1. monoclinic Ag2 Cd1 Ge1 S3 Te1 [Cm, no. 8]: a fit to the RPA's screening (on r²SCAN's bands) range-separation parameter 1.23 Å⁻¹
2. monoclinic Be2 Ga1 Li1 Se4 [Pc, no. 7]: a fit to the RPA's screening (on r²SCAN's bands) range-separation parameter 1.22 Å⁻¹